DFT results

According to r2SCAN, gamma2-Mn5Al8 (space group R3m) has a volume scaling exponent of the magnetic moment of 1.34 and a modulus of hydrostatic compression of 86.5 GPa.